Ru2CoY2 (Immm) / GGA-PBEsol / K0: 129 GPa
barium manganese fluoride (Cmc2_1) / LAK / K0: 62 GPa
Nb3SBr7 (P3m1) / r2SCAN+rVV10 / K0: 34 GPa
Pb4O9P2 (P2_1/c) / r²SCAN / K0: 33 GPa
TaMgLaSrO6 (P2_1) / r²SCAN / K0: 149 GPa
Hf2FeRh (P4/mmm) / r²SCAN / K0: 172 GPa
RhYBa2O6 (Fm-3m) / r²SCAN / K0: 147 GPa
In6Zr (Fm-3m) / r²SCAN / K0: 62 GPa